{"compound": "CsNa2BiCl6", "space_group": "R3", "method": "r2SCAN+rVV10", "mh (∥ ab) [m_0]": 8.5, "hole eff. mass (c direction) [m_0]": 8.8}
{"compound": "Cu2Si", "space_group": "Cmcm", "method": "r²SCAN", "G-modulus [GPa]": 68.7, "elastic modulus [GPa]": 179, "negative ratio of transverse to axial strain": 0.30, "density [g cm⁻³]": 7.22, "bulk modulus [GPa]": 149, "universal anisotropic index": 0.36}
{"compound": "Re3Fe", "space_group": "P63/mmc", "method": "PBEsol+SOC", "remark": "doubtful", "total magnetic moment per atom [μB/atom]": 0.13}
{"compound": "TaNb2VIr4Ge4", "space_group": "Pmm2", "method": "r²SCAN", "total magnetic moment per atom [μB/atom]": 0.00}
{"compound": "InP2S6", "space_group": "R3", "method": "r2SCAN+rVV10", "formation enthalpy [eV per atom]": -0.34}
{"compound": "ZnSnAsP", "space_group": "I212121", "system": "V(P) center", "method": "DD-RSH-CAM", "(+/0) charge transition level above the VBM [eV]": 0.48, "(+/0) charge transition level below the CBM [eV]": 0.73, "(0/-) charge transition level above the VBM [eV]": 0.73, "(0/-) charge transition level below the CBM [eV]": 0.48}
{"compound": "Rb2ZnSnTe4", "space_group": "I-42m", "system": "lattice fixed to that of Rb2CdSnTe4", "method": "PET-OMAD-S+D3(BJ) (machine-learned potential)", "C44 [GPa]": 12.60, "Hill-averaged Poisson ratio": 0.232, "longitudinal sound velocity vl (polycrystalline) [km s⁻¹]": 2.665, "polycrystalline transverse sound velocity [km s⁻¹]": 1.574, "Debye temperature from elastic constants [K]": 163.3}
{"compound": "WMoTe2Se2", "space_group": "P-6m2", "method": "r2SCAN+rVV10", "remark": "without LO-TO splitting", "maximum zone-center phonon frequency (no LO-TO splitting) [1/cm]": 297}
{"compound": "RuRh", "space_group": "P-3m1", "system": "+3% [11-20] uniaxial strain", "method": "r²SCAN", "mean ε_trans [%]": -0.765}
{"compound": "YSn2Se4", "space_group": "Cmcm", "method": "r2SCAN+rVV10", "number of 4d electrons per yttrium atom in filled states": 1.8, "number of 5s electrons per tin atom in filled states": 1.7, "centre of gravity of the occupied Sn 5s states with respect to the Fermi energy [eV]": -6.05, "number of 5p electrons per tin atom in filled states": 1.8, "number of 4p electrons per selenium atom in filled states": 4.6, "centre of gravity of the occupied Se 4p states with respect to the Fermi energy [eV]": -2.95}
{"compound": "Cu3Ag", "space_group": "P21/m", "method": "r²SCAN", "L*": 86, "redness (a*)": 2, "color parameter b*": 10, "chroma C*": 10}
{"compound": "Sr2ScAlO5", "space_group": "Ima2", "method": "r²SCAN", "energy above the convex hull [meV per atom]": 0.0, "cohesive energy (E_coh) [eV per atom]": 6.23, "density [g cm⁻³]": 4.39}
{"compound": "Nb2In", "space_group": "P21/m", "method": "PBEsol", "remark": "doubtful: it relaxed to a cell whose proportions differ from the given one's by over 8%", "density of states N(E) averaged over approximately EF ± 0.4 eV [states/eV per atom]": 0.705}
{"compound": "Sn(AsO4)F", "space_group": "Pnma", "method": "r²SCAN", "main component Vzz of the EFG tensor at F [×10²¹ V/m²]": 14.4, "quadrupole asymmetry parameter for fluorine": 0.21}
{"compound": "RbTl2PaF8", "space_group": "I-4m2", "method": "r²SCAN", "atomic volume [Å³/atom]": 19.4}
{"compound": "(010)-oriented RuIr2Co surface", "space_group": "Cm", "system": "d_slab = 4.0 Å", "method": "PBEsol", "electron work function [eV]": 4.85}
{"compound": "Pd7P2Te", "space_group": "I4/mmm", "method": "r²SCAN", "number of 4d electrons per palladium atom in filled states": 9.2, "centre of gravity of the occupied Pd 4d states with respect to the Fermi energy [eV]": -3.41, "number of 3p electrons per phosphorus atom in filled states": 3.5, "centre of gravity of the occupied P 3p states with respect to the Fermi energy [eV]": -5.57, "number of 5s electrons per tellurium atom in filled states": 1.8, "centre of gravity of the occupied Te 5s states with respect to the Fermi energy [eV]": -12.11}
{"compound": "CdAg3", "space_group": "P63/mmc", "system": "+0.75% (0001) biaxial strain", "method": "vdW-DF", "computed bandgap energy [eV]": 0.00}
{"compound": "ZrTa2Nb2", "space_group": "C2/m", "method": "PET-OMAD-S (machine-learned potential)", "minimum optical phonon frequency ω_min at the Γ point (imaginary modes negative) [1/cm]": 76.56}
{"compound": "Ba3Fe3NbSi2O14", "space_group": "P321", "system": "at 600 K", "method": "r2SCAN+U", "lattice component of thermal conductivity (κl) [W/(m·K)]": 1.4, "kL (no isotope scattering) [W/(m·K)]": 1.4, "κL at 100 nm grain size [W/(m·K)]": 1.3, "lattice thermal diffusivity αL [mm²/s]": 0.53, "isochoric volumetric heat capacity [MJ/(m³ K)]": 2.60, "anharmonic phonon linewidth as a percentage of phonon frequency (weighted by heat capacity)": 6.9}
{"compound": "La4Al2O9", "space_group": "P21/c", "system": "Co(Al) center, 4e (0.15, 0.19, 0.62), under optimal growth conditions for forming this defect", "method": "r2SCAN with HSE06 band edges", "formation energy E_f of the defect with charge +2 for a Fermi level at the top of the valence band [eV]": -2.11, "formation energy E_f of the defect with charge +1 for a Fermi level at the top of the valence band [eV]": -1.58, "formation energy E_f of the defect with charge -1 for a Fermi level at the top of the valence band [eV]": 3.42, "formation energy E_f of the defect with charge -2 for a Fermi level at the top of the valence band [eV]": 8.25, "formation energy E_f of the defect with charge -3 for a Fermi level at the top of the valence band [eV]": 13.82}
{"compound": "chlorotrifluoromethane (CClF3)", "space_group": "Cmc21", "method": "HSE06+D3", "unit cell dimension a [angstrom]": 7.281, "b-axis length [angstrom]": 9.702, "c-axis length [angstrom]": 4.777, "density [g cm⁻³]": 2.056, "mean nearest-neighbour distance [angstrom]": 1.414, "minimum distance from F to its nearest neighbors [angstrom]": 1.333}
{"compound": "YbAlB4", "space_group": "Cmmm", "method": "r²SCAN", "G-modulus [GPa]": 159, "elastic modulus [GPa]": 366, "negative ratio of transverse to axial strain": 0.15, "density [g cm⁻³]": 6.80, "bulk modulus [GPa]": 173, "universal anisotropic index": 0.67}
{"compound": "WSiSe", "space_group": "P4/nmm", "method": "mBEEF", "remark": "doubtful: it includes the strain energy of another functional's geometry", "formation enthalpy [eV per atom]": 0.03}
{"compound": "Mg2BiSbO6", "space_group": "R-3", "method": "HSE06", "computed Eg^dir [eV]": 3.927}
{"compound": "Ti2CN", "space_group": "P4/mmm", "method": "PBEsol", "B0 [GPa]": 287}
{"compound": "Ba(OH)Br·2H2O", "space_group": "P4/nmm", "method": "r2SCAN+rVV10", "formation enthalpy [eV per atom]": -1.56}
{"compound": "Ba3NiO4", "space_group": "R3c", "method": "r²SCAN", "remark": "the magnetic order is undecided", "maximum local magnetic moment [Bohr magnetons]": 1.36, "magnetization [T]": 0.16, "energetic preference for ferromagnetism over the lowest-lying alternative ordering [meV per magnetic atom]": 0.0}
{"compound": "TiHSeCl", "space_group": "R3m", "method": "r2SCAN+SOC", "spin-splitting energy ΔE (VB) [meV]": 140, "magnitude of the conduction-band spin splitting [meV]": 17}
{"compound": "Zr2PS", "space_group": "R3m", "method": "r²SCAN", "main component Vzz of the EFG tensor at P [×10²¹ V/m²]": 0.23, "quadrupole asymmetry parameter for phosphorus": 0.00, "main component Vzz of the EFG tensor at S [×10²¹ V/m²]": 0.76, "quadrupole asymmetry parameter for sulfur": 0.00, "magnitude of the S quadrupole coupling constant [MHz]": 1.28, "highest-frequency S NQR line [MHz]": 0.641}
{"compound": "AgZn6Ga2", "space_group": "Immm", "method": "r²SCAN", "computed bandgap energy [eV]": 0.00}
{"compound": "ZnHfN2", "space_group": "I-42d", "system": "positive charge carriers (holes)", "method": "r2SCAN+SOC", "S at carrier concentration 1e+18 cm⁻³ and T = 600 K [μV/K]": 803, "S at carrier concentration 1e+19 cm⁻³ and T = 600 K [μV/K]": 605, "S at carrier concentration 1e+20 cm⁻³ and T = 600 K [μV/K]": 407, "S at carrier concentration 1e+21 cm⁻³ and T = 600 K [μV/K]": 213}